{"formula": "rhombohedral Zr3Hf4C7", "sg": "R3m", "case": "neutral hafnium monovacancy (V_Hf) (site 2 of 4), vs. pure elements, 42 atoms/cell", "xc": "hybrid DFT (HSE06)", "remark": "doubtful: it includes the strain energy of another functional's geometry", "formation energy [eV]": 10.93}
{"formula": "orthorhombic SnMnCuSe4", "sg": "Imma", "case": "neutral copper monovacancy (V_Cu), vs. pure elements, 28 atoms/cell", "xc": "GAM", "remark": "doubtful: it includes the strain energy of another functional's geometry", "formation energy [eV]": -0.04}
{"formula": "cubic Co10FeB3", "sg": "Fm-3m", "case": "neutral cobalt monovacancy (V_Co), Wyckoff site 32f, x = 0.38, y = 0.38, z = 0.38, Co-rich chemical potential", "xc": "DFT (r2SCAN)", "formation energy [eV]": 1.50}
{"formula": "tetragonal ordered Mg0.5Zn0.5O", "sg": "I-42d", "case": "neutral magnesium monovacancy (V_Mg), biaxially strained by +0.75% in the (001) plane, supercell of 32 atoms, pure-element chemical potentials", "xc": "WC", "remark": "doubtful: it includes the strain energy of another functional's geometry", "formation energy [eV]": 8.45}
{"formula": "tetragonal TaP", "sg": "I41md", "case": "neutral interstitial aluminum atom (Al_i), P-rich case, periodic cell with 36 atoms", "xc": "OFR2", "remark": "doubtful: it includes the strain energy of another functional's geometry", "formation energy [eV]": 3.47}
{"formula": "tetragonal Th2GaN2", "sg": "P4/nmm", "case": "neutral gallium monovacancy (V_Ga), Ga-rich conditions", "xc": "DFT (LDA)", "formation energy [eV]": 0.75}
{"formula": "hexagonal PtSrSb", "sg": "P-6m2", "case": "neutral antimony monovacancy (V_Sb), Sb-rich conditions", "xc": "DFT (r2SCAN)", "formation energy [eV]": 2.92}
{"formula": "TeSe", "sg": "P1", "case": "neutral Te vacancy, site 1a at 0 0 0, Te-rich", "xc": "r2SCAN+rVV10", "formation energy [eV]": 1.25}
{"formula": "monoclinic ordered Ga0.75Al0.25As0.5Sb0.5", "sg": "Pm", "case": "neutral arsenic-on-antimony antisite (As_Sb) (next to 4 Ga), vs. pure elements, 32 atoms/cell", "xc": "r2SCAN+D3(BJ)-ATM", "formation energy [eV]": -0.53}
{"formula": "triclinic PdK4P2S8", "sg": "P-1", "case": "neutral palladium monovacancy (V_Pd), Pd-rich conditions", "xc": "r2SCAN+rVV10", "formation energy [eV]": 2.56}
{"formula": "tetragonal Hf3Ge", "sg": "P42/n", "case": "neutral germanium monovacancy (V_Ge), Ge-rich conditions", "xc": "DFT (r2SCAN)", "formation energy [eV]": 4.10}
{"formula": "monoclinic AlZnCa6", "sg": "C2/m", "case": "neutral calcium monovacancy (V_Ca) (12-fold site), vs. pure elements, 32 atoms/cell", "xc": "hybrid DFT (HSE06)", "remark": "doubtful: it includes the strain energy of another functional's geometry", "formation energy [eV]": 1.08}